Q: What does PET-OMat-S (machine-learned potential) give for LaZnAsN [R3m]?
A: The isotropic shear modulus μ (Hill approximation) is 21.51 GPa, the Young's modulus (Voigt–Reuss–Hill average) is 58.22 GPa, the c11 is 103.7 GPa, the c12 is 75.83 GPa, the c13 is 45.66 GPa and the c33 is 75.63 GPa.

Q: What does MACE-MPA-0 (machine-learned potential) give for Ba₂BiPO₆ [Fm3̄m]?
A: The isotropic shear modulus μ (Hill approximation) is 57.22 GPa, the Young's modulus (Voigt–Reuss–Hill average) is 149.7 GPa, the ν_VRH is 0.308, the longitudinal wave speed cL in a polycrystal is 5.351 km/s, the speed of sound (shear waves, polycrystal) is 2.817 km/s and the Debye temperature from elastic wave velocities is 388.5 K.

Task: estimate the PET-OMat-S (machine-learned potential) result for Al₄MnCu [P4/mmm].
Answer: isotropic shear modulus μ (Hill approximation) 63.22 GPa, Young's modulus (Voigt–Reuss–Hill average) 162.1 GPa, c11 157.8 GPa, c12 111.9 GPa, c13 90.86 GPa and c33 214.4 GPa

Task: estimate the DFT (PBEsol) result for AgZn₂ScSe₄ [Pm].
Answer: isotropic shear modulus μ (Hill approximation) 12.84 GPa, Young's modulus (Voigt–Reuss–Hill average) 35.74 GPa, ν_VRH 0.392, longitudinal wave speed cL in a polycrystal 3.771 km/s and speed of sound (shear waves, polycrystal) 1.589 km/s

Task: estimate the EAM (force field) result for TaW7 [Cmmm].
Answer: isotropic shear modulus μ (Hill approximation) 144.3 GPa, Young's modulus (Voigt–Reuss–Hill average) 371.9 GPa, energy per atom referenced to the Immm structure -5.58 meV per atom, ν_VRH 0.288, longitudinal wave speed cL in a polycrystal 5.059 km/s and speed of sound (shear waves, polycrystal) 2.758 km/s

Q: What does MACE-MPA-0 (machine-learned potential) give for ordered Rb₀.₅K₂Li₀.₅As [R3̄m]?
A: The isotropic shear modulus μ (Hill approximation) is 7.25 GPa, the Young's modulus (Voigt–Reuss–Hill average) is 18.70 GPa, the c11 is 31.97 GPa, the c12 is 12.05 GPa, the c13 is 4.36 GPa and the c33 is 28.99 GPa.

Task: estimate the PET-OMAD-S+D3(BJ) (machine-learned potential) result for Al₂SSe₂ [Imm2].
Answer: isotropic shear modulus μ (Hill approximation) 22.69 GPa, Young's modulus (Voigt–Reuss–Hill average) 56.96 GPa, ν_VRH 0.255, longitudinal wave speed cL in a polycrystal 4.359 km/s, speed of sound (shear waves, polycrystal) 2.498 km/s and Debye temperature from elastic wave velocities 293.6 K

Q: What does SevenNet-l3i5 (machine-learned potential) give for NbW3Mo2 [Imma]?
A: The isotropic shear modulus μ (Hill approximation) is 65.83 GPa, the Young's modulus (Voigt–Reuss–Hill average) is 182.6 GPa, the ν_VRH is 0.387, the longitudinal wave speed cL in a polycrystal is 5.019 km/s, the speed of sound (shear waves, polycrystal) is 2.158 km/s and the Debye temperature from elastic wave velocities is 285.9 K.

Task: estimate the PET-OMat-S (machine-learned potential) result for Ti3RuRh2 [P4/mmm].
Answer: isotropic shear modulus μ (Hill approximation) 37.55 GPa, Young's modulus (Voigt–Reuss–Hill average) 105.6 GPa, c11 206.8 GPa, c12 187.2 GPa, c13 161.2 GPa and c33 244.0 GPa

Task: estimate the SevenNet-0 (machine-learned potential) result for MnCrIr₆ [P6̄m2].
Answer: isotropic shear modulus μ (Hill approximation) 72.83 GPa, Young's modulus (Voigt–Reuss–Hill average) 201.5 GPa, highest Γ-point phonon frequency of the simulation cell 195.6 cm⁻¹, energy of mixing ΔE_mix (reference states: CrIr₃ and MnIr₃, both in space group P63/mmc) -7.607 meV per atom, ν_VRH 0.384 and longitudinal wave speed cL in a polycrystal 4.514 km/s

Q: What does PET-OMat-S (machine-learned potential) give for ordered VCuAl₀.₅In₀.₅ [P4/nmm] (2 + 2 superlattice)?
A: The isotropic shear modulus μ (Hill approximation) is 59.77 GPa, the Young's modulus (Voigt–Reuss–Hill average) is 154.8 GPa, the c11 is 178.5 GPa, the c12 is 120.3 GPa, the c13 is 87.42 GPa and the c33 is 186.7 GPa.

Q: What does rev-vdW-DF2 give for H₄GeNCl₃ [R3]?
A: The isotropic shear modulus μ (Hill approximation) is 6.89 GPa, the Young's modulus (Voigt–Reuss–Hill average) is 17.16 GPa, the c11 is 29.12 GPa, the c12 is 13.27 GPa and the c13 is 7.58 GPa.

Task: estimate the SevenNet-l3i5 (machine-learned potential) result for Co₃Cu₈ [C2/m].
Answer: isotropic shear modulus μ (Hill approximation) 54.89 GPa, Young's modulus (Voigt–Reuss–Hill average) 150.2 GPa, ν_VRH 0.368, longitudinal wave speed cL in a polycrystal 5.424 km/s, speed of sound (shear waves, polycrystal) 2.478 km/s and Debye temperature from elastic wave velocities 367.6 K

Task: estimate the PET-OMat-S (machine-learned potential) result for ScHf₅C₆ [C2/m].
Answer: isotropic shear modulus μ (Hill approximation) 142.2 GPa, Young's modulus (Voigt–Reuss–Hill average) 351.4 GPa, ν_VRH 0.236, longitudinal wave speed cL in a polycrystal 6.077 km/s, speed of sound (shear waves, polycrystal) 3.574 km/s and Debye temperature from elastic wave velocities 507.5 K

Task: estimate the MACE-MPA-0 (machine-learned potential) result for NbSi₄C₂Ge₃ [Imm2].
Answer: isotropic shear modulus μ (Hill approximation) 29.27 GPa, Young's modulus (Voigt–Reuss–Hill average) 79.23 GPa, ν_VRH 0.354, longitudinal wave speed cL in a polycrystal 5.345 km/s, speed of sound (shear waves, polycrystal) 2.544 km/s and Debye temperature from elastic wave velocities 335.2 K

Task: estimate the PET-OMat-S (machine-learned potential) result for Fe₈Ga [I4/mmm].
Answer: isotropic shear modulus μ (Hill approximation) 70.64 GPa, Young's modulus (Voigt–Reuss–Hill average) 179.4 GPa, c11 189.6 GPa, c12 109.3 GPa, c13 96.99 GPa and c33 182.8 GPa

Task: estimate the PET-OMat-S (machine-learned potential) result for Pd₂Ag₂Al [I4/mmm].
Answer: isotropic shear modulus μ (Hill approximation) 39.69 GPa, Young's modulus (Voigt–Reuss–Hill average) 106.8 GPa, c11 165.2 GPa, c12 82.52 GPa, c13 101.1 GPa and c33 141.8 GPa

Experimentally, Ag2Te (α, monoclinic, P21/c) has a Debye temperature of 150 K (80 K).
Q: What does DFT (PBEsol) give for Ag₂Te (disilver telluride) [Cmcm]?
A: The isotropic shear modulus μ (Hill approximation) is 11.15 GPa, the Young's modulus (Voigt–Reuss–Hill average) is 29.88 GPa, the ν_VRH is 0.340, the longitudinal wave speed cL in a polycrystal is 2.460 km/s, the speed of sound (shear waves, polycrystal) is 1.210 km/s and the Debye temperature from elastic wave velocities is 138.4 K.

Q: What does DFT (PBEsol) give for Ga₄AlBAs₆ [P3m1] (on the lattice of Ga4AlBP6)?
A: The isotropic shear modulus μ (Hill approximation) is 47.37 GPa, the Young's modulus (Voigt–Reuss–Hill average) is 126.5 GPa, the c11 is 194.6 GPa, the c12 is 89.90 GPa and the c13 is 87.32 GPa.

Q: What does DFT (r2SCAN) give for BaSrBeAs₂ [Cmc2₁]?
A: The isotropic shear modulus μ (Hill approximation) is 25.83 GPa, the Young's modulus (Voigt–Reuss–Hill average) is 64.00 GPa, the ν_VRH is 0.239, the longitudinal wave speed cL in a polycrystal is 4.138 km/s, the speed of sound (shear waves, polycrystal) is 2.424 km/s and the Debye temperature from elastic wave velocities is 260.4 K.

Q: What does DFT (PBEsol) give for Cd₃Zn₃SeTe₅ [P3m1]?
A: The isotropic shear modulus μ (Hill approximation) is 16.85 GPa, the Young's modulus (Voigt–Reuss–Hill average) is 45.01 GPa, the c11 is 66.59 GPa, the c12 is 34.57 GPa and the c13 is 30.17 GPa.

Task: estimate the PET-OMAD-S (machine-learned potential) result for ordered ZrSiTe₀.₅Se₀.₅ [P4mm].
Answer: isotropic shear modulus μ (Hill approximation) 54.00 GPa, Young's modulus (Voigt–Reuss–Hill average) 132.8 GPa, c11 184.9 GPa, c12 68.25 GPa, c13 63.92 GPa and c33 71.85 GPa

Q: What does SevenNet-l3i5 (machine-learned potential) give for Y4ScSe4 [I4/m]?
A: The isotropic shear modulus μ (Hill approximation) is 31.71 GPa, the Young's modulus (Voigt–Reuss–Hill average) is 82.81 GPa, the c11 is 134.5 GPa, the c12 is 46.32 GPa, the c13 is 26.42 GPa and the c33 is 173.9 GPa.

Task: estimate the MACE-MPA-0 (machine-learned potential) result for ordered AlTe₀.₅S₀.₅ [P4/mmm].
Answer: isotropic shear modulus μ (Hill approximation) 26.37 GPa, Young's modulus (Voigt–Reuss–Hill average) 67.04 GPa, c11 91.87 GPa, c12 51.83 GPa, c13 14.01 GPa and c33 99.50 GPa